Calculations on Ca1 Ga2 Ir1 Ni1 in I-4m2 with DFT-r2SCAN yield a N(E_F) with SOC of 0.44 per eV per atom. With DFT-r2SCAN, we obtain for Ge1 La1 Pt2 in Pnma a N(E_F) with SOC of 0.26 per eV per atom.